First-principles data

Crystal	Symmetry	Functional	Average partial charge on cesium by Bader partitioning [e]	Average partial charge on copper by Bader partitioning [e]	Average partial charge on hafnium by Bader partitioning [e]	Average partial charge on sulfur by Bader partitioning [e]
cesium copper hafnium sulfide (CsCuHfS₃)	Cmcm	r2SCAN	0.82	0.46	2.24	-1.17